HSE06 gives In2GaAsBi2 in I-4m2 (on the lattice of In2GaAsSb2) a wavenumber of the lowest-lying optical phonon at the Brillouin zone centre (negative if imaginary) of 26.55 cm^-1. PBEsol predicts that tetragonal Pd6 Si1 in P4/mmm has a mean atomic volume of 14.8 Å^3/atom. r2SCAN gives orthorhombic Pd1 Rh1 Si2 in Pmc2_1 a calculated band-gap energy of 0.00 eV. HSE06 predicts that trigonal As2 O6 Pt1 in P-31m has a calculated band-gap energy of 2.08 eV. r2SCAN shifted to the HSE06 gap predicts that monoclinic Cd1 H1 N1 O4 in P2_1/c has a RI at 589 nm (6° from the c axis) of 1.66, a refractive index for 589 nm light polarised parallel to the b-axis of 1.74 and a refractive index at 589 nm nearly normal to the bc plane of 1.83. GW (G₀W₀@r2SCAN) gives BaMn2O3 in Immm a calculated band-gap energy of 2.34 eV. r2SCAN gives tetragonal Ga4 La2 Pt3 Ru1 in P-4m2 a reflectance (λ = 450 nm) of 52 %, a reflectance (λ = 550 nm) of 55 %, a reflectance (λ = 633 nm) of 56 % and a reflectance (λ = 650 nm) of 57 %. r2SCAN predicts that orthorhombic In3 La3 Zn2 in Immm has a reflectance (λ = 450 nm) of 57 %, a reflectance (λ = 550 nm) of 62 %, a reflectance (λ = 633 nm) of 63 % and a reflectance (λ = 650 nm) of 62 %.